amorphous Zr–Cu alloy (76 at.% Zr and 24 at.% Cu) by r²SCAN (remark: a learned potential made the glass) → N(EF) 1 per eV per atom, bare electronic specific heat coefficient 2.9 ×10⁻⁴ k_B/K per atom
Sm2Co5B2 (space group Cmcm) by r²SCAN → N(EF) 0.56 per eV per atom, bare Sommerfeld coefficient 11.88 mJ/(mol K²), mass density 9.03 g/cm^3, total magnetic moment without the 4f contribution 1.61 μB per formula unit